DFT results

We ran GGA-PBEsol on SrTi2Ir3 [P4/mmm] and found that its elastic tensor component C33 is 276.2 GPa, its elastic tensor component C44 is 57.37 GPa, its isotropic Poisson ratio (VRH) is 0.299, its speed of sound (longitudinal, polycrystalline) is 4.378 km/s, its polycrystalline shear wave velocity is 2.344 km/s and its θD from elastic constants is 303.6 K.
We ran r²SCAN on smithsonite (ZnCO3) [R-3c] and found that its elastic tensor component C33 is 173 GPa, its elastic tensor component C44 is 46.6 GPa and its elastic tensor component C66 is 76.8 GPa.